{"formula": "Cu2CoO4", "sg": "Fd-3m", "xc": "r2SCAN+U", "remark": "One compound that might be among its lowest competing phases, Cu5Co19O32 (structure by analogy, space group R3m, with 56 atoms in its primitive cell), went uncalculated, so the energy above the hull may be too low", "energy above hull [meV/atom]": 19}
{"formula": "Rb₃Na₂ScF₉", "sg": "P3̄m1", "xc": "r2SCAN meta-GGA", "net magnetic moment [μB/atom]": 0.07}
{"formula": "melilite-type Ho₂Be₂SiO₇", "case": "at 300 kelvin", "xc": "r2SCAN meta-GGA", "median free path (heat carriers) [nm]": 100, "median speed (heat carriers) [km/s]": 3.6, "median lifetime (heat carriers) [ps]": 23}
{"formula": "BaPbHgCl₆", "sg": "P3̄1c", "xc": "r2SCAN+rVV10", "energy above hull [meV/atom]": 91, "cohesive energy [eV/atom]": 3.24, "density [g/cm³]": 4.39, "formation energy with spin-orbit coupling [eV/atom]": -1.649}
{"formula": "Ca2Ag3Al4Sn", "sg": "P-4m2", "xc": "r2SCAN meta-GGA", "interband ε2 (0.5 eV)": 92, "interband ε2 (0.75 eV)": 44, "interband ε2 (1 eV)": 18, "interband ε2 (1.25 eV)": 11, "interband ε2 (1.5 eV)": 11, "interband ε2 (2 eV)": 22}
{"formula": "Sr₂CuZn₇", "sg": "P4̄m2", "xc": "r2SCAN meta-GGA", "volume [Å³/atom]": 19.7}
{"formula": "Sr₂(SO₃)(SO₄)", "sg": "Cm", "xc": "r2SCAN meta-GGA", "gap slope with pressure [meV/GPa]": 52.4, "theoretical gap slope with log volume [eV]": -1.88, "theoretical least direct gap slope with log volume [eV]": -2.21, "hydrostatic bulk modulus [GPa]": 35.9}
{"formula": "Pd3Ag13", "sg": "Amm2", "case": "Pt substituting for Ag (site 4 of 7), 1 in 26", "xc": "HSE06 hybrid DFT", "density of states within about 0.4 eV of the Fermi level [states/eV per atom]": 0.211}
{"formula": "MoCo₂", "sg": "Fd3̄m", "xc": "r2SCAN+rVV10", "volume [Å³/atom]": 12.2}
{"formula": "HfZr₅", "sg": "P6/mmm", "xc": "r2SCAN meta-GGA", "states at the Fermi level [per eV per atom]": 0.76}
{"formula": "SrTa₂V₂O₁₁", "sg": "Cc", "xc": "r2SCAN meta-GGA", "net magnetic moment [μB/atom]": 0.00}
{"formula": "Na₂RuO₄", "sg": "P2₁/c", "xc": "r2SCAN meta-GGA", "Neel temperature [K]": 23, "mean field temperature [K]": 95, "Curie Weiss temperature [K]": -106, "magnon bandwidth [meV]": 25, "fastest magnon speed [km/s]": 11, "slowest magnon speed [km/s]": 2.7}
{"formula": "ScTiP2", "sg": "I41/amd", "xc": "DFT (PBEsol)", "lowest optical phonon at the zone centre (negative if imaginary) [cm⁻¹]": 145.1, "resistivity from phonons at 300 K (in the basal plane) [μΩ cm]": 28.22, "resistivity from phonons at 300 K (along c) [μΩ cm]": 41.87, "electron-phonon coupling constant λ": 0.386, "electrons' mean free path at 300 K [nm]": 4.984}
{"formula": "Ta₆VFe", "sg": "I4/mmm", "xc": "r2SCAN meta-GGA", "nearest neighbours (Ta–Fe) [Å]": 2.73, "nearest neighbours (Ta–V) [Å]": 2.73, "nearest neighbours (Ta–Ta) [Å]": 2.82}
{"formula": "Y₄C₇", "sg": "P2₁/c", "case": "Al at the C position (AlC), 2a site (0, 0, 0), most favorable growth conditions for the defect", "xc": "r2SCAN with HSE06 band edges", "remark": "further charges may be stable", "formation energy with Fermi level at valence band top (charge +3) [eV]": 2.02, "formation energy with Fermi level at valence band top (charge +2) [eV]": 2.27, "formation energy with Fermi level at valence band top (charge +1) [eV]": 2.55}
{"formula": "Sr₆TiRu₂O₁₂", "sg": "C2/m", "xc": "r2SCAN meta-GGA", "bulk modulus [GPa]": 142}
{"formula": "HfCrAs₂", "sg": "P3̄m1", "xc": "r2SCAN meta-GGA", "absorption of a small sphere in water (400 to 700 nm) [μm²/μm³]": 16, "absorption of a small sphere in water (700 to 1350 nm) [μm²/μm³]": 6.2}
{"formula": "(010)-oriented Hf₃Pd₂NiGaAl₂ surface", "sg": "Amm2", "case": "film thickness 12.2 Å", "xc": "r2SCAN+rVV10", "work function [eV]": 4.18}
{"formula": "Ag₃SnSe₃", "sg": "R3̄", "case": "neutral Sn-on-Ag antisite defect (SnAg), 28 atoms per supercell, pure elements as reference", "xc": "DFT (PBEsol)", "formation energy [eV]": -0.31}
{"formula": "MgZn₂CrN₄", "sg": "Pmn2₁", "xc": "r2SCAN meta-GGA", "remark": "signs depend on the cell's orientation", "piezoelectric stress coefficient (e15) [C/m²]": 0.09, "piezoelectric stress coefficient (e24) [C/m²]": 0.54, "piezoelectric stress coefficient (e31) [C/m²]": 0.61, "piezoelectric stress coefficient (e32) [C/m²]": 0.28, "piezoelectric stress coefficient (e33) [C/m²]": -0.82}
{"formula": "Tl₂ZnB₂O₅", "sg": "P1̄", "xc": "r2SCAN meta-GGA", "density [g/cm³]": 6.21, "cohesive energy [eV/atom]": 5.10}
{"formula": "WMoO₄", "sg": "Cmmm", "xc": "r2SCAN+U", "gain of a spin spiral over the lowest collinear order [meV per magnetic atom]": 0.0, "twist of the spin spiral [° per nm]": 0, "angle from collinear of the spiral's nearest spins that turn [°]": 0.00, "share of a twist's cost that competing couplings take away [%]": 75}
{"formula": "HfW24O50", "sg": "P1", "xc": "r2SCAN+U", "formation energy [eV/atom]": -1.98}
{"formula": "CuMoO4", "sg": "Imma", "case": "(001) surface", "xc": "r2SCAN+U+rVV10", "surface ionization energy [eV]": 8.71}